Formula  Symmetry  Theory  Volume of the unit cell (8 atoms) [Å³]  Volume per atom [Å³]
Co$_{2}$Pt$_{2}$GeSi$_{3}$  Pm, No. 6  GGA-PBEsol  107.4  13.43